Computed values

Calculations on MnNi4Ge6 (space group I-42m, No. 121) with r2SCAN yield a density of 7.307 g/cm³, a mean distance to the closest neighbouring atom of 2.352 Å, a lattice constant a of 6.225 Å, a c-axis lattice parameter of 8.509 Å and a mean bond length between the Ni site and its 9 nearest neighbours of 2.498 Å. Calculations on CuCdGaS3 (space group Cm) with r2SCAN yield a density of 4.58 g/cm³, an energy relative to competing phases of 28 meV atom⁻¹ and a cohesive energy per atom of 3.49 eV/atom. With r2SCAN, we obtain for SrAl2C2 (space group Pnma) a density of 4.05 g/cm³ and a cohesive energy per atom of 4.98 eV/atom. Calculations on NiOs2O6 (space group R3) with r²SCAN+U yield a density of 8.95 g/cm³ and an energy relative to competing phases of 107 meV atom⁻¹. With HSE06, we obtain for HfTe4 (space group P4/mcc) a density of 7.20 g/cm³ and an energy relative to competing phases of 30 meV atom⁻¹. With r2SCAN, we obtain for LaRu2B2 (space group Fddd, No. 70) a density of 7.97 g/cm³, an energy relative to competing phases of -65 meV atom⁻¹, a cohesive energy per atom of 6.36 eV/atom and a density of states at the Fermi energy of 0.38 per eV per atom. With r2SCAN, we obtain for Sc2IrCu (space group Fm-3m) (+2.4% biaxial strain in the (110) plane) a density of 8.373 g/cm³, a mean distance to the closest neighbouring atom of 2.769 Å, a shortest Sc–X distance (X in the first shell) of 2.766 Å, a maximum distance from Sc to its first-shell neighbors of 2.862 Å and a strain component in the direction normal to (110) of -2.243 %. Calculations on Ni0.55Ta0.2Al0.1Si0.15 metallic glass with r2SCAN (remark: a learned potential made the glass) yield a density of 9.948 g/cm³ and an energy of formation of -0.350 eV/atom. Calculations on Cd4SSeTe2 (space group I-42m) with r2SCAN yield a density of 5.469 g/cm³, a mean distance to the closest neighbouring atom of 2.652 Å, a lattice constant a of 6.295 Å, a c-axis lattice parameter of 12.51 Å and a mean bond length between the Cd site and its 4 nearest neighbours of 2.723 Å. Calculations on amorphous As6Se94 with r²SCAN+rVV10 (remark: a learned potential made the glass) yield a density of 4.212 g/cm³, an elastic modulus of 11.558 GPa, a mean coordination of 2.063, a mean nearest-neighbour bond distance of 2.367 Å and an energy of formation of 0.078 eV/atom. With r2SCAN, we obtain for Ba2PdGe3 (space group Fmmm, No. 69) a density of 6.10 g/cm³, an energy relative to competing phases of -10 meV atom⁻¹, a cohesive energy per atom of 4.04 eV/atom and a density of states at the Fermi energy of 0.54 per eV per atom. With r²SCAN+rVV10, we obtain for Tl3BiCl6 (space group P42/m) a density of 5.92 g/cm³. With r²SCAN+rVV10, we obtain for a-ZnInOx (Zn:In = 77:23) (remark: a learned potential made the glass) a density of 5.865 g/cm³, an elastic modulus of 86.281 GPa, an average cation coordination number of 4.346, a mean nearest-neighbour bond distance of 2.025 Å and an energy of formation of -1.575 eV/atom. With r2SCAN, we obtain for TiV2In (space group Fm-3m, No. 225) a density of 6.47 g/cm³, an energy relative to competing phases of 37 meV atom⁻¹, a cohesive energy per atom of 4.20 eV/atom and a density of states at the Fermi energy of 1.49 per eV per atom. With r2SCAN, we obtain for La3SmSi4O5N6 (space group P213, No. 198) a density of 5.24 g/cm³ and an energy relative to competing phases of 32 meV atom⁻¹. With r²SCAN+U, we obtain for BaLa4Cu4FeO13 (space group P4/m) a density of 6.94 g/cm³. With PBEsol, we obtain for La2In3GaAl4 (space group Amm2, No. 38) a density of 5.847 g/cm³, a mean distance to the closest neighbouring atom of 2.778 Å, a lattice constant a of 6.276 Å, a lattice parameter b of 6.292 Å, a c-axis lattice parameter of 11.51 Å and a mean nearest-neighbour (NN) distance of gallium for a coordination number of 5 of 2.594 Å. With r2SCAN, we obtain for Mg2SnGeN4 (space group Pc, No. 7) a density of 4.80 g/cm³, an energy relative to competing phases of 6 meV atom⁻¹ and a cohesive energy per atom of 4.33 eV/atom. With PBEsol, we obtain for ScAu2Sn (space group R-3m) a density of 12.08 g/cm³, a mean distance to the closest neighbouring atom of 2.919 Å, a lattice constant a of 4.767 Å, a c-axis lattice parameter of 11.68 Å and a mean bond length between the Sc site and its 8 nearest neighbours of 2.920 Å. With PBEsol, we obtain for NaIH6 (space group R-3m, No. 166) a density of 1.739 g/cm³, a mean distance to the closest neighbouring atom of 1.952 Å and a H-site bond distance averaged over the first neighbor shell of 1.902 Å. Calculations on a-Ge0.06Si0.08As0.39Se0.47 with a learned potential yield a density of 4.027 g/cm³, an atomic density of 33.249 atoms/nm³ and a mean coordination number ⟨r⟩ of 2.679. Calculations on amorphous aluminum silicon oxynitride (Si/(Al+Si) = 0.4, N/(N+O) = 0.5) with r²SCAN+rVV10 (remark: a learned potential made the glass) yield a density of 3.04 g/cm³. With PBEsol, we obtain for CsSbTe (space group P21/m, No. 11) a density of 4.90 g/cm³, an energy relative to competing phases of 95 meV atom⁻¹ and a density of states at the Fermi energy of 0.09 per eV per atom. With r²SCAN+rVV10, we obtain for a-Ti0.56Nb0.44O2.22 (remark: a learned potential made the glass) a density of 4.15 g/cm³.